First-principles data

CaPdAu2 [R-3m, rhombohedral]
functional: r2SCAN
color coordinate L*: 80
a* coordinate in CIELAB color space: 1
b*: 2
colour coordinate C* (CIELAB): 3

Ta4SiC2As [P-6m2]
functional: r2SCAN
color coordinate L*: 79
a* coordinate in CIELAB color space: 4
b*: 5
colour coordinate C* (CIELAB): 7

Ba3Ag2P4 [C2/m, monoclinic]
functional: r2SCAN+rVV10
color coordinate L*: 65
a* coordinate in CIELAB color space: -3
b*: -2
colour coordinate C* (CIELAB): 4

LaYIn2 [Fm-3m, cubic]
functional: r2SCAN
color coordinate L*: 82
a* coordinate in CIELAB color space: 3
b*: -3
colour coordinate C* (CIELAB): 4

Ta6MoPd [I4/mmm]
functional: r2SCAN
color coordinate L*: 82
a* coordinate in CIELAB color space: 1
b*: 3
colour coordinate C* (CIELAB): 3

La2PdPtSb2 [P3m1, trigonal]
functional: r2SCAN+rVV10
color coordinate L*: 73
a* coordinate in CIELAB color space: 7
b*: 5
colour coordinate C* (CIELAB): 9

PdInGa4 [I4/mcm, tetragonal]
functional: r2SCAN
color coordinate L*: 88
a* coordinate in CIELAB color space: 1
b*: -1
colour coordinate C* (CIELAB): 1

Heusler Au2HfIn
functional: r2SCAN
color coordinate L*: 82
a* coordinate in CIELAB color space: 1
b*: 8
colour coordinate C* (CIELAB): 8

Pd6Cu2Ga [Fmmm, orthorhombic]
functional: r2SCAN
color coordinate L*: 82
a* coordinate in CIELAB color space: 1
b*: 5
colour coordinate C* (CIELAB): 6

SrAg3Au9 [C2/m, monoclinic]
functional: r2SCAN
color coordinate L*: 86
a* coordinate in CIELAB color space: 0.00
b*: 18
colour coordinate C* (CIELAB): 18

ScW2Mo3 [P4/mmm, tetragonal]
functional: r2SCAN
color coordinate L*: 82
a* coordinate in CIELAB color space: 0.00
b*: 4
colour coordinate C* (CIELAB): 4

Mg8PtSi2 [C2/m, monoclinic]
functional: r2SCAN
color coordinate L*: 83
a* coordinate in CIELAB color space: 0.00
b*: -5
colour coordinate C* (CIELAB): 5

Hf2SnC [R-3m]
functional: r2SCAN
color coordinate L*: 74
a* coordinate in CIELAB color space: 0.00
b*: -1
colour coordinate C* (CIELAB): 1

Sc6Ru5As [Immm]
functional: r2SCAN
color coordinate L*: 73
a* coordinate in CIELAB color space: 0.00
b*: 3
colour coordinate C* (CIELAB): 3

Ca2PdAu3Ga4 [P-4m2]
functional: r2SCAN
color coordinate L*: 88
a* coordinate in CIELAB color space: -3
b*: 7
colour coordinate C* (CIELAB): 8

LaPt2Al5 [Immm]
functional: r2SCAN
color coordinate L*: 80
a* coordinate in CIELAB color space: -1
b*: 0.00
colour coordinate C* (CIELAB): 1